Computed values

r2SCAN meta-GGA predicts that Ni3IrZn4 (Pmmm, #47) has a unscreened plasma energy of free electrons of 4.83 eV, a least unscreened plasma energy over polarisations of 4.50 eV, a lowest plasmon of 13.51 eV, a plasmonic quality −ε1/ε2 at 633 nm of 0.34, a sunlight absorbed by an opaque piece of 39 % and a daylight through a 10 nm film of 27 %. r2SCAN meta-GGA gives La2Fe2Ge2N (C2/m, #12) a field gradient Vzz (La) of -3.85 ×10²¹ V/m², a field gradient's asymmetry (La) of 0.80, a quadrupole coupling size (La) of 19.2 MHz, a highest NQR line (La) of 3.83 MHz, a field gradient Vzz (Fe) of -1.56 ×10²¹ V/m² and a field gradient's asymmetry (Fe) of 0.70.